Formula & Space group & Case & Theory & E_surf [J/m2] \\
\hline
AgInSeS & #24 & (101) surface plane & DFT (r2SCAN) & 0.38 \\
AsPO5 & #19 & (010) surface plane, O termination above O and As & DFT (r2SCAN) & 0.76 \\
ordered Sn0.5Ge0.5Te & #62 & (001) surface plane, Sn termination above Te & r²SCAN+rVV10 & 0.23 \\
LaRh2P2 & #129 & (100) surface plane & DFT (r2SCAN) & 1.02 \\